First-principles data

PdGaSn (space group F4̄3m, cubic) by DFT-r2SCAN => cell volume 239.0 Å³, number of formula units Z 4, volume per atom 19.92 Å³
Ba₂La₂O₂Se₂S (space group C2/m, monoclinic) by DFT-PBEsol => volume of the conventional unit cell 469.3 Å³, number of atoms in the cell 18, volume per atom 26.07 Å³
AgCuIn₂Se₄ (space group I4̄, tetragonal) by r²SCAN+rVV10 => unit-cell volume (16 atoms) 413.3 Å³, volume per atom 25.83 Å³
Mo₃Se₄ (space group R3̄, rhombohedral) by DFT-r2SCAN => conventional cell volume (hexagonal axes, Z = 6) 932.0 Å³
W3SiC4 (space group P-43m) by revPBE => cell volume V 99.74 Å³, number of atoms in the cell 8
Cr₅B₄ (space group P6/mmm, hexagonal) by DFT-r2SCAN => unit-cell volume 156.2 Å³, number of atoms in the cell 18
zinc germanate (Zn₂GeO₄) (space group Pbam, orthorhombic) by DFT-PBEsol => cell volume 138.3 Å³, number of atoms in the cell 14
C₆H₁₂O₂ (space group P1̄, triclinic) by r²SCAN+D3(BJ) (remark: doubtful: the cell isn't fully relaxed) => unit-cell volume (Z = 2) 327.7 Å³